Computed values

We ran DFT-r2SCAN on NbInSr₂O₆ in C2/m, No. 12 and found that its mean atoms-in-molecules (AIM) charge on Sr is 1.63 e, its mean atoms-in-molecules (AIM) charge on In is 1.98 e, its mean atoms-in-molecules (AIM) charge on Nb is 2.86 e and its mean atoms-in-molecules (AIM) charge on O is -1.35 e.
When CdTlRb₂Br₆ in P2₁/c, No. 14 is calculated with r2SCAN+rVV10, the mean atoms-in-molecules (AIM) charge on Rb is 0.86 e, the mean atoms-in-molecules (AIM) charge on Tl is 0.89 e, the mean atoms-in-molecules (AIM) charge on Cd is 1.06 e and the mean atoms-in-molecules (AIM) charge on Br is -0.61 e.
When SbKrF₇ in P2₁/c, No. 14 is calculated with r2SCAN+rVV10, the mean atoms-in-molecules (AIM) charge on Sb is 3.39 e, the mean atoms-in-molecules (AIM) charge on Kr is 1.06 e and the mean atoms-in-molecules (AIM) charge on F is -0.64 e.
We ran DFT-r2SCAN on Pt₆RhHf in P4/mmm, No. 123 and found that its mean atoms-in-molecules (AIM) charge on Hf is 2.00 e, its mean atoms-in-molecules (AIM) charge on Rh is 0.27 e and its mean atoms-in-molecules (AIM) charge on Pt is -0.38 e.
When C₁₀H₁₁BrO₂ in P2₁, No. 4 is calculated with r2SCAN+rVV10, the mean atoms-in-molecules (AIM) charge on C is 0.19 e, the mean atoms-in-molecules (AIM) charge on H is 0.05 e, the mean atoms-in-molecules (AIM) charge on O is -1.18 e and the mean atoms-in-molecules (AIM) charge on Br is -0.03 e.
When Co₃Mn₂V in Cmmm, No. 65 is calculated with DFT-r2SCAN, the mean atoms-in-molecules (AIM) charge on V is 1.03 e, the mean atoms-in-molecules (AIM) charge on Mn is 0.44 e and the mean atoms-in-molecules (AIM) charge on Co is -0.63 e.
We ran DFT-r2SCAN on Al₃Ca₃SbSi₂O₁₄ in P321, No. 150 and found that its mean atoms-in-molecules (AIM) charge on Ca is 1.67 e, its mean atoms-in-molecules (AIM) charge on Al is 2.57 e, its mean atoms-in-molecules (AIM) charge on Sb is 3.11 e, its mean atoms-in-molecules (AIM) charge on Si is 3.31 e and its mean atoms-in-molecules (AIM) charge on O is -1.60 e.
When Sc2ZrS in R3m is calculated with DFT-r2SCAN, the mean atoms-in-molecules (AIM) charge on Sc is 1.27 e, the mean atoms-in-molecules (AIM) charge on Zr is -0.84 e and the mean atoms-in-molecules (AIM) charge on S is -1.59 e.
We ran DFT-r2SCAN on HfZrGa2 in I41md and found that its mean atoms-in-molecules (AIM) charge on Hf is 1.33 e, its mean atoms-in-molecules (AIM) charge on Zr is 1.37 e and its mean atoms-in-molecules (AIM) charge on Ga is -1.35 e.
When Mn₅Cr₃Ti₄ in Amm2, No. 38 is calculated with DFT-r2SCAN, the mean atoms-in-molecules (AIM) charge on Ti is 1.21 e, the mean atoms-in-molecules (AIM) charge on Cr is -0.40 e and the mean atoms-in-molecules (AIM) charge on Mn is -0.72 e.
When SnP4O12 in Pbcn is calculated with DFT-r2SCAN, the mean atoms-in-molecules (AIM) charge on Sn is 2.78 e, the mean atoms-in-molecules (AIM) charge on P is 3.88 e and the mean atoms-in-molecules (AIM) charge on O is -1.53 e.
We ran r2SCAN+rVV10 on AcCeRb₂S₄ in P2/m, No. 10 and found that its mean atoms-in-molecules (AIM) charge on Rb is 0.80 e, its mean atoms-in-molecules (AIM) charge on Ce is 1.90 e, its mean atoms-in-molecules (AIM) charge on Ac is 2.06 e and its mean atoms-in-molecules (AIM) charge on S is -1.39 e.
When Al₂Zn₅S₈ in I4̄m2, No. 119 is calculated with DFT-r2SCAN, the mean atoms-in-molecules (AIM) charge on Zn is 0.95 e, the mean atoms-in-molecules (AIM) charge on Al is 2.33 e and the mean atoms-in-molecules (AIM) charge on S is -1.18 e.
When Al₅Zn in P4/mmm, No. 123 is calculated with DFT-r2SCAN, the mean atoms-in-molecules (AIM) charge on Zn is -0.52 e and the mean atoms-in-molecules (AIM) charge on Al is 0.10 e.
We ran DFT-r2SCAN on Na2ZnSe2 in Ibam and found that its mean atoms-in-molecules (AIM) charge on Na is 0.86 e, its mean atoms-in-molecules (AIM) charge on Zn is 0.74 e and its mean atoms-in-molecules (AIM) charge on Se is -1.23 e.
We ran r2SCAN+rVV10 on C₁₆H₈I₂N₂O₂ in P2₁/c, No. 14 and found that its mean atoms-in-molecules (AIM) charge on C is 0.21 e, its mean atoms-in-molecules (AIM) charge on H is 0.19 e, its mean atoms-in-molecules (AIM) charge on O is -1.19 e, its mean atoms-in-molecules (AIM) charge on N is -1.34 e and its mean atoms-in-molecules (AIM) charge on I is 0.11 e.
When GdKFr₂Cl₆ in Fm3̄m, No. 225 is calculated with r2SCAN+rVV10, the mean atoms-in-molecules (AIM) charge on Fr is 0.90 e, the mean atoms-in-molecules (AIM) charge on K is 0.84 e, the mean atoms-in-molecules (AIM) charge on Gd is 2.09 e and the mean atoms-in-molecules (AIM) charge on Cl is -0.79 e.
We ran DFT-r2SCAN on Ca4Ag5Zn2 in P2/m and found that its mean atoms-in-molecules (AIM) charge on Ca is 1.38 e, its mean atoms-in-molecules (AIM) charge on Ag is -0.87 e and its mean atoms-in-molecules (AIM) charge on Zn is -0.60 e.
When delafossite CoPdO2 in R-3m is calculated with r2SCAN+U, the mean atoms-in-molecules (AIM) charge on Co is 1.51 e, the mean atoms-in-molecules (AIM) charge on Pd is 0.49 e and the mean atoms-in-molecules (AIM) charge on O is -1.00 e.
When Sc2Ni2Ag in P4/mbm is calculated with DFT-r2SCAN, the mean atoms-in-molecules (AIM) charge on Sc is 1.54 e, the mean atoms-in-molecules (AIM) charge on Ni is -1.16 e and the mean atoms-in-molecules (AIM) charge on Ag is -0.77 e.
When AlZnAu₂ in P4mm, No. 99 is calculated with DFT-r2SCAN, the mean atoms-in-molecules (AIM) charge on Au is -1.17 e, the mean atoms-in-molecules (AIM) charge on Zn is 0.51 e and the mean atoms-in-molecules (AIM) charge on Al is 1.83 e.
When ZrCoGe in P-62m is calculated with DFT-r2SCAN, the mean atoms-in-molecules (AIM) charge on Zr is 1.55 e, the mean atoms-in-molecules (AIM) charge on Co is -0.35 e and the mean atoms-in-molecules (AIM) charge on Ge is -1.21 e.
When ScSiSe3 in R-3 is calculated with r2SCAN+rVV10, the mean atoms-in-molecules (AIM) charge on Sc is 1.80 e, the mean atoms-in-molecules (AIM) charge on Si is 1.65 e and the mean atoms-in-molecules (AIM) charge on Se is -1.15 e.
We ran r2SCAN+rVV10 on TbNd₂Tl₃Te₆ in C2/m, No. 12 and found that its mean atoms-in-molecules (AIM) charge on Tl is 0.50 e, its mean atoms-in-molecules (AIM) charge on Nd is 1.75 e, its mean atoms-in-molecules (AIM) charge on Tb is 1.76 e and its mean atoms-in-molecules (AIM) charge on Te is -1.12 e.